Calculated properties

Ti2Pt4Cu3 (space group C2/m) by r2SCAN → product of resistivity and electron mean free path along the least favourable axis 24.3 ×10⁻¹⁶ Ω m²
Cu2Zn3O2(AsO4)2 (space group P-1) by r²SCAN+U+rVV10 → shear modulus of elasticity 40.2 GPa, E 104 GPa